DFT results

r2SCAN with independent particles and HSE06's gap, at 589 nm run on B6O7N5H11 in P21, gap: HSE06, wavelength: 589, thickness: 500 finished: refractive index at 589 nm (for photon energies below the direct gap) = 1.60, birefringence Δn at 589 nm for a photon energy below the direct gap = 0.221